DFT results

* NbO(AsO4) in Cc, neutral O vacancy: r2SCAN with the RPA's correction V_O formation energy (RPA-corrected) 2.62 eV
* monoclinic Ba3LaO4 in C2/m, neutral oxygen vacancy defect (v(O)): r2SCAN with the RPA's correction V_O formation energy (RPA-corrected) 6.73 eV